Computed values

Formula; Space group; Case; Functional; Remark; Result
intermetallic AgNiIn3; P3m1; -; DFT-PBEsol; -; "lowest zone-center optical phonon frequency (negative if imaginary) 75.04 1/cm; ρph(300 K) in the ab plane 9.460 μΩ-cm; e-ph resistivity at 300 K (I ∥ c) 14.44 μΩ-cm; total EPC strength λ 0.243; mean free path le of conduction electrons at 300 K 15.90 nm"
intermetallic CePd2Ga2; P4/nmm; -; DFT-r2SCAN; -; "⟨q_Bader⟩(Ce) 1.59 e; ⟨q_Bader⟩(Pd) -0.95 e; ⟨q_Bader⟩(Ga) 0.15 e"
LaUO2Cl2; P4mm; -; r2SCAN+U; -; "one-dimensional r.m.s. amplitude of vibration of lanthanum atoms at 0 K 0.033 angstrom; one-dimensional r.m.s. amplitude of vibration of uranium atoms at 0 K 0.030 angstrom; one-dimensional r.m.s. amplitude of vibration of oxygen atoms at 0 K 0.058 angstrom; one-dimensional r.m.s. amplitude of vibration of chlorine atoms at 0 K 0.057 angstrom"
YbS2 (ytterbium sulfide); P-1; -; DFT-r2SCAN; -; "d(log moment)/d(log volume) 0.36; bulk modulus −V(∂P/∂V) 63.7 GPa"
La2Se2S; Cmc21; -; r2SCAN and r2SCAN+rVV10; -; maximum polar-mode LO frequency ωLO 310 1/cm
Na3YNp2S6 (sodium yttrium neptunium sulfide); C2/m; -; DFT-r2SCAN; -; site-resolved magnetic moment (Np) 3.63 Bohr magnetons
ordered SnCd3Te0.5S0.5Se3; Amm2; -; DFT-r2SCAN; -; mean Te–neighbor distance (6 nearest neighbors) 3.002 angstrom
ordered Mg0.75Zn0.25Se0.25S0.5Te0.25; Fmm2; -; DFT-HSE06; -; computed band gap Eg 2.41 eV
Ca2YbCu2O4Cl2; I4/mmm; -; r2SCAN+U; -; cell volume per atom 14.4 Å³/atom
ZnMn3O6 (zinc manganese oxide); P2_1/c; -; r2SCAN+U; -; "mean atoms-in-molecules (AIM) basin volume for Zn 9.6 Å3; mean atoms-in-molecules (AIM) basin volume for Mn 7.7 Å3; mean atoms-in-molecules (AIM) basin volume for O 11.4 Å3"
P63/mmc Ti(0001) on P-6m2 NbN(10-11); -; -; r2SCAN+rVV10; -; "ideal work of separation (W_sep) 4.17 J/m²; shortest interfacial contact distance 2.20 angstrom; junction contact potential 1.05 eV"
CsLiCeSe3 (cesium lithium cerium selenide); P2_1/m; -; r2SCAN+rVV10 shifted to the HSE06 gap; -; "refractive index at 589 nm in a direction 27° from the a axis 2.39; n (λ = 589 nm, E at 46° to c) 3.20; n (E ∥ b, λ = 589 nm) 3.24"
stibioclaudetite (SbAsO3); -; n-type carriers; r2SCAN + SOC; -; "thermopower at 600 K for a doping level of 1e+18 cm⁻³ -665 μV/K; thermopower at 600 K for a doping level of 1e+19 cm⁻³ -467 μV/K; thermopower at 600 K for a doping level of 1e+20 cm⁻³ -274 μV/K; thermopower at 600 K for a doping level of 1e+21 cm⁻³ -107 μV/K"
Aurivillius-phase Bi2W2O9; Pbcn; oxygen vacancy, 8d site (0.25, 0.01, 0.41); r2SCAN with HSE06 band edges; further charges may be stable; "ZPL (h⁺ capture at q = 0) 2.57 eV; reorganisation energy λ for hole capture by a centre of charge 0 0.92 eV; average phonon energy for hole capture in charge state 0 47 meV; classical activation barrier to radiationless hole capture at a centre of charge 0 0.74 eV; emission maximum assuming radiative hole capture by a center of charge 0 1.65 eV; 300 K emission peak width (FWHM) for capture of a VBM hole by the 0 charge state 0.58 eV"
MnCo2Al3; P4/mmm; -; DFT-r2SCAN; -; "mean atoms-in-molecules (AIM) basin volume for Mn 16.0 Å3; mean atoms-in-molecules (AIM) basin volume for Co 18.4 Å3; mean atoms-in-molecules (AIM) basin volume for Al 6.5 Å3"
Cs2 H1 I1; R-3m; -; r2SCAN+rVV10; -; "hole eff. mass (ab plane) 6.1 m₀; mh* along c 9.1 m₀"